Simulation summary

compound, symmetry, case, theory, remark, result, experimental value
Rh3Th7, "P63mc, No. 186", -, "r2SCAN, corrected for spin-orbit coupling", -, formation enthalpy -0.62 eV/atom, "formation enthalpy = -757.3 kJ/mol (hexagonal, 298 K)"
Cu6GdNaO8, "Pm-3, No. 200", -, r2SCAN+U, -, calculated density 6.68 g/cm³; energy above the convex hull of competing phases 20 meV atom⁻¹, -
Ba4Zr3PbO12, Im-3m, +0.8% uniaxial strain along [111], vdW-DF-cx, -, "calculated direct gap E_g,dir 2.297 eV", -
Pt2NbCd, "P4/mmm, No. 123", -, GGA-PBEsol, -, lowest zone-center optical phonon frequency (negative if imaginary) 87.24 1/cm, -
AlNi5, "Cmmm, No. 65", -, HSE06, doubtful; without LO-TO splitting, ω_max(Γ) 315 1/cm, -
Ni5Co24, "I-43m, No. 217", -, r²SCAN, -, d_NN(Co–Co) 2.21 Å; Co–Ni nearest-neighbor distance 2.47 Å, -
Ba2Sr2AsBiO, "Imm2, No. 44", -, r²SCAN, -, cell volume per atom 32.9 A^3/atom, -
IrFe3LaSb12, "R-3, No. 148", temperature: 300, "Boltzmann equation in PET-MAD, on a structure that the potential relaxed and DFT didn't", -, "orientationally averaged κ_ph at T = 300 K from the BTE with MLIP force constants 1.68 W m-1 K-1; largest eigenvalue of the κ_l tensor at 300 K (MLIP + BTE) 1.91 W m-1 K-1; smallest eigenvalue of κ_lat (ML potential, phonon BTE, T = 300 K) 1.56 W m-1 K-1; max-to-min anisotropy ratio of the phonon thermal conductivity at 300 K from BTE calculations with a machine-learned force field 1.22; directionally averaged lattice thermal conductivity κ_L of the isotopically pure crystal at 300 K from the phonon BTE with an ML potential 1.68 W m-1 K-1; MLIP-predicted mean relative line width of the phonon modes at 300 K from the Peierls-Boltzmann equation 1.40 %", -
Hf2CrNa2Te6, "C2/m, No. 12", -, r2SCAN+rVV10, -, ρ × λ (worst axis) 687 ×10⁻¹⁶ Ω m²; charge-current spin polarization P_j 15 %, -
NaTl2ScI6, R3, -, r2SCAN+rVV10, -, ΔE_hull 36 meV atom⁻¹; E_coh 3.00 eV/atom; calculated density 5.25 g/cm³; E_form (SOC) -1.079 eV/atom, -
Bi3Cu4K, "P4/mmm, No. 123", -, LDA, doubtful: it includes the strain energy of another functional's geometry, formation enthalpy 0.08 eV/atom, -
spinel Cr2CdSe4, -, -, r2SCAN shifted to the HSE06 gap, -, "direct contribution to the absorption coefficient at 589 nm 8.0 per μm; ideal solar cell efficiency η (thickness L = 0.5 μm, direct absorption) 16.9 %", -